{"compound": "V2HfO6", "space_group": "Pbcn", "method": "r2SCAN+U", "unit cell volume [Å³]": 363.6, "number of atoms in the cell": 36}
{"compound": "Pt4FeMnTi2", "space_group": "Cmmm", "method": "r²SCAN", "volume of the unit cell (16 atoms) [Å³]": 235.1}